Simulation summary

| Compound | Space group | Case | Functional | Result |
|---|---|---|---|---|
| BiMoO3 | R3c | - | r2SCAN+U | largest altermagnetic splitting 0.23 eV; mean altermagnetic splitting 0.048 eV; lead of the best altermagnetic order over the best other 2.2 meV per magnetic atom |
| vaterite-type YBO3 | C2/c | electrons | r2SCAN+SOC | Seebeck coefficient at 600 K (doping 1e+18 per cm³) -736 μV/K; Seebeck coefficient at 600 K (doping 1e+19 per cm³) -538 μV/K; Seebeck coefficient at 600 K (doping 1e+20 per cm³) -341 μV/K; Seebeck coefficient at 600 K (doping 1e+21 per cm³) -155 μV/K |